Computed values

[r²SCAN+rVV10, harmonic] sodium aluminum telluride (NaAlTe2) (I4/mcm), element: Na: upper bound over lower bound of the lowest forbidden phonon frequency range (DFT-r2SCAN, 1 if there is none) = 1.59, phonon zero-point energy computed with the r2SCAN functional = 26.0 meV/atom, vib. entropy (298 K, r2SCAN) = 165.2 J/(mol K), r2SCAN Na-projected mean phonon frequency ⟨ω⟩ = 93 cm-1, mean force constant of Na (r2SCAN) = 13 N/m, one-dimensional root-mean-square displacement of sodium at 0 K from r2SCAN = 0.0938 angstrom
[r²SCAN+rVV10] (SiO2)0.705(CaO)0.104(Na2O)0.132(MgO)0.059 glass (remark: a learned potential made the glass): vibrational entropy at room temperature = 2.03 k_B per atom, zero point energy EZP = 90.8 meV/atom
[r2SCAN] calcium niobium oxide (CaNb2O4) (Pbcm): Cv (T = 50 K) = 9.1 J/(mol K), Cv (T = 100 K) = 37.8 J/(mol K), Cv (T = 200 K) = 98.0 J/(mol K), Cv (T = 298 K) = 130.2 J/(mol K), Cv (T = 600 K) = 161.7 J/(mol K), Cv (T = 1000 K) = 169.4 J/(mol K)
[r2SCAN] Sr2NiZnGa2 intermetallic (Ibam): E above hull = 63 meV/atom, cohesion energy = 2.93 eV atom⁻¹, Fermi-level density of states = 0.63 per eV per atom, unenhanced Sommerfeld coefficient γ = 8.88 mJ/(mol K²), D_calc = 5.17 g/cm³
[r²SCAN+rVV10] rocksalt thorium monoarsenide (ThAs): E above hull = 0.0 meV/atom, cohesion energy = 6.31 eV atom⁻¹, Fermi-level density of states = 0.64 per eV per atom, unenhanced Sommerfeld coefficient γ = 3.02 mJ/(mol K²), D_calc = 9.48 g/cm³, E_form (SOC) = -1.601 eV atom⁻¹
[r2SCAN] Yb2Pt intermetallic (Pnma): E above hull = 0.0 meV/atom, cohesion energy = 4.24 eV atom⁻¹, Fermi-level density of states = 0.68 per eV per atom, unenhanced Sommerfeld coefficient γ = 4.83 mJ/(mol K²), D_calc = 12.29 g/cm³, E_form (SOC) = -1.001 eV atom⁻¹
[r2SCAN] Hf2Pd3Zn2 intermetallic (C2/m): E above hull = 69 meV/atom, cohesion energy = 4.58 eV atom⁻¹, Fermi-level density of states = 0.41 per eV per atom, unenhanced Sommerfeld coefficient γ = 6.72 mJ/(mol K²), D_calc = 11.42 g/cm³, E_form (SOC) = -0.582 eV atom⁻¹
[first-order quasi-harmonic phonons in HSE06 (with r²SCAN's k-mesh correction)] GaAlN2 (P3m1): Reuss bound on the bulk modulus at room temperature calculated with the HSE06 hybrid functional = 200.6 GPa, mean linear thermal expansion coefficient from 300 to 1000 K calculated with HSE06 = 4.9 ppm/°C, mean linear thermal expansivity αV/3 at room temperature from HSE06 = 3.2 ppm/°C, Grüneisen γ (300 K, HSE06) = 0.80, specific heat at constant pressure at room temperature calculated with HSE06 = 65.2 J/(mol K), HSE06-calculated thermal pressure slope αV·KT at room temperature = 1.96 MPa/K